First-principles data

With DFT (r2SCAN), we obtain for trirutile lithium hexafluorotitanate a bulk modulus of 57 GPa.
With DFT (r2SCAN), we obtain for HfOsGe (space group P-62m) a bulk modulus of 223 GPa.
Calculations on BiInO2 (space group P6_3/mmc) with DFT (r2SCAN) yield a bulk modulus of 126 GPa.
Calculations on Ti3VO6 (space group R3) with DFT (r2SCAN) yield a bulk modulus of 220 GPa.
With DFT (r2SCAN), we obtain for Heusler Ru2FeSi a bulk modulus of 270 GPa.
Calculations on MgS2 (space group Pnnm) with DFT-PBEsol yield a bulk modulus of 64 GPa.
Calculations on C16H26Co2O4P2 (space group P-1) with r2SCAN+rVV10 yield a bulk modulus of 10 GPa.
With DFT (r2SCAN), we obtain for La2IrSn3 (space group Cm) a bulk modulus of 71 GPa.
Calculations on MgLu2SnO6 (space group R-3) with DFT (LDA) yield a bulk modulus of 128 GPa.
With r2SCAN+U, we obtain for AuCrF6 (space group R-3) a bulk modulus of 47 GPa.
Calculations on TaFe4In (space group F-43m) with DFT (r2SCAN) yield a bulk modulus of 168 GPa.
Calculations on Mg2AlSbO6 (space group R3) with DFT (r2SCAN) yield a bulk modulus of 194 GPa.